Calculated properties

- Mg3Ag2Ga4Al2 (No. 164): DFT-r2SCAN unscreened Drude plasma energy 5.17 eV, lowest bare plasma energy over all polarisations 3.76 eV, lowest plasmon frequency 13.13 eV, −ε′/ε″ (633 nm) 0.20, total solar absorptance of an opaque surface 32 %, visible transmittance T_vis at a film thickness of 10 nm 11 %
- ZrTi2Rh2In3 (Amm2): DFT-r2SCAN unscreened Drude plasma energy 2.75 eV, lowest bare plasma energy over all polarisations 1.97 eV, lowest plasmon frequency 13.50 eV, −ε′/ε″ (633 nm) 0.06, total solar absorptance of an opaque surface 41 %, visible transmittance T_vis at a film thickness of 10 nm 21 %
- BaAl5 (No. 191): DFT-r2SCAN unscreened Drude plasma energy 5.93 eV, lowest bare plasma energy over all polarisations 5.47 eV, lowest plasmon frequency 12.07 eV, −ε′/ε″ (633 nm) 0.32, total solar absorptance of an opaque surface 28 %, visible transmittance T_vis at a film thickness of 10 nm 13 %
- Ba2Cu3Si5 (Ibam): DFT-r2SCAN unscreened Drude plasma energy 3.31 eV, lowest bare plasma energy over all polarisations 2.56 eV, lowest plasmon frequency 12.75 eV, total solar absorptance of an opaque surface 44 %, visible transmittance T_vis at a film thickness of 10 nm 25 %, hyperbolic bandwidth 0.00 eV
- MgIn9Ga2 (No. 123): DFT-r2SCAN unscreened Drude plasma energy 7.92 eV, lowest bare plasma energy over all polarisations 7.17 eV, lowest plasmon frequency 11.48 eV, −ε′/ε″ (633 nm) 2.5, total solar absorptance of an opaque surface 10 %, visible transmittance T_vis at a film thickness of 10 nm 13 %
- BaRh2Si (Pmmn): DFT-r2SCAN unscreened Drude plasma energy 3.22 eV, lowest bare plasma energy over all polarisations 2.03 eV, lowest plasmon frequency 17.10 eV, total solar absorptance of an opaque surface 48 %, visible transmittance T_vis at a film thickness of 10 nm 27 %, hyperbolic bandwidth 0.00 eV
- LaCuAuSn2 (No. 129): DFT-r2SCAN unscreened Drude plasma energy 4.24 eV, lowest bare plasma energy over all polarisations 3.89 eV, lowest plasmon frequency 12.01 eV, −ε′/ε″ (633 nm) 0.14, total solar absorptance of an opaque surface 40 %, visible transmittance T_vis at a film thickness of 10 nm 23 %
- La3Rh2Ge4 (No. 12): DFT-r2SCAN unscreened Drude plasma energy 2.75 eV, lowest bare plasma energy over all polarisations 2.07 eV, lowest plasmon frequency 14.38 eV, total solar absorptance of an opaque surface 48 %, visible transmittance T_vis at a film thickness of 10 nm 30 %, hyperbolic bandwidth 0.00 eV
- Y3Mg7Ru (No. 194): DFT-r2SCAN unscreened Drude plasma energy 3.06 eV, lowest bare plasma energy over all polarisations 2.90 eV, lowest plasmon frequency 11.73 eV, −ε′/ε″ (633 nm) 0.86, total solar absorptance of an opaque surface 28 %, visible transmittance T_vis at a film thickness of 10 nm 31 %
- Sr2MgPt2Al (No. 72): DFT-r2SCAN unscreened Drude plasma energy 3.81 eV, lowest bare plasma energy over all polarisations 2.23 eV, −ε′/ε″ (633 nm) 0.64, total solar absorptance of an opaque surface 39 %, visible transmittance T_vis at a film thickness of 10 nm 36 %, mean interband ε″ (800–2500 nm) 25
- BaRhIn4 (No. 63): DFT-r2SCAN unscreened Drude plasma energy 3.99 eV, lowest bare plasma energy over all polarisations 3.22 eV, lowest plasmon frequency 11.16 eV, −ε′/ε″ (633 nm) 0.67, total solar absorptance of an opaque surface 32 %, visible transmittance T_vis at a film thickness of 10 nm 28 %
- Mg5Ag4In4 (I4/m): DFT-r2SCAN unscreened Drude plasma energy 6.18 eV, lowest bare plasma energy over all polarisations 5.72 eV, lowest plasmon frequency 10.46 eV, −ε′/ε″ (633 nm) 1.6, total solar absorptance of an opaque surface 17 %, visible transmittance T_vis at a film thickness of 10 nm 18 %
- Nb2IrSe6 (No. 12): r2SCAN+rVV10 unscreened Drude plasma energy 1.97 eV, lowest bare plasma energy over all polarisations 0.40 eV, lowest plasmon frequency 20.90 eV, total solar absorptance of an opaque surface 64 %, visible transmittance T_vis at a film thickness of 10 nm 41 %, hyperbolic bandwidth 0.35 eV
- GdCoAl5 (No. 123): DFT-r2SCAN unscreened Drude plasma energy 3.72 eV, lowest plasmon frequency 15.85 eV, total solar absorptance of an opaque surface 46 %, visible transmittance T_vis at a film thickness of 10 nm 22 %, mean interband ε″ (800–2500 nm) 25
- La9Ga4 (No. 87): DFT-r2SCAN unscreened Drude plasma energy 1.85 eV, lowest bare plasma energy over all polarisations 1.66 eV, lowest plasmon frequency 11.51 eV, −ε′/ε″ (633 nm) 0.16, total solar absorptance of an opaque surface 38 %, visible transmittance T_vis at a film thickness of 10 nm 19 %
- Ga2Al (No. 12): DFT-r2SCAN unscreened Drude plasma energy 10.77 eV, lowest plasmon frequency 14.43 eV, −ε′/ε″ (633 nm) 1.4, total solar absorptance of an opaque surface 13 %, visible transmittance T_vis at a film thickness of 10 nm 7 %, hyperbolic bandwidth 0.00 eV
- Pd3Pt (I4/mmm): DFT-r2SCAN unscreened Drude plasma energy 6.40 eV, lowest bare plasma energy over all polarisations 5.94 eV, −ε′/ε″ (633 nm) 1.0, total solar absorptance of an opaque surface 23 %, visible transmittance T_vis at a film thickness of 10 nm 21 %, hyperbolic bandwidth 0.00 eV
- Zr6Pd16Al7 (No. 225): DFT-r2SCAN unscreened Drude plasma energy 2.83 eV, lowest plasmon frequency 13.75 eV, −ε′/ε″ (633 nm) 0.19, total solar absorptance of an opaque surface 36 %, visible transmittance T_vis at a film thickness of 10 nm 24 %, mean interband ε″ (800–2500 nm) 60
- La3Mg2Ga4 (No. 12): DFT-r2SCAN unscreened Drude plasma energy 2.42 eV, lowest bare plasma energy over all polarisations 1.72 eV, lowest plasmon frequency 12.41 eV, total solar absorptance of an opaque surface 46 %, visible transmittance T_vis at a film thickness of 10 nm 21 %, hyperbolic bandwidth 0.00 eV
- Sm2Tl (No. 59): DFT-r2SCAN unscreened Drude plasma energy 1.96 eV, lowest bare plasma energy over all polarisations 1.86 eV, lowest plasmon frequency 11.70 eV, total solar absorptance of an opaque surface 47 %, visible transmittance T_vis at a film thickness of 10 nm 26 %, hyperbolic bandwidth 0.00 eV
- Y3Co2In (P4/mmm): DFT-r2SCAN unscreened Drude plasma energy 3.77 eV, lowest bare plasma energy over all polarisations 3.04 eV, lowest plasmon frequency 12.59 eV, total solar absorptance of an opaque surface 50 %, visible transmittance T_vis at a film thickness of 10 nm 24 %, hyperbolic bandwidth 0.00 eV
- LaRhCuGa2 (No. 129): DFT-r2SCAN unscreened Drude plasma energy 4.63 eV, lowest bare plasma energy over all polarisations 3.24 eV, lowest plasmon frequency 13.23 eV, −ε′/ε″ (633 nm) 0.52, total solar absorptance of an opaque surface 35 %, visible transmittance T_vis at a film thickness of 10 nm 31 %
- Nb5Ir4Au (No. 123): DFT-r2SCAN unscreened Drude plasma energy 6.23 eV, lowest bare plasma energy over all polarisations 4.80 eV, lowest plasmon frequency 13.22 eV, total solar absorptance of an opaque surface 36 %, visible transmittance T_vis at a film thickness of 10 nm 15 %, hyperbolic bandwidth 0.00 eV
- Y2Al2GeSi (No. 38): DFT-r2SCAN unscreened Drude plasma energy 4.22 eV, lowest bare plasma energy over all polarisations 3.22 eV, lowest plasmon frequency 15.41 eV, total solar absorptance of an opaque surface 45 %, visible transmittance T_vis at a film thickness of 10 nm 21 %, hyperbolic bandwidth 0.00 eV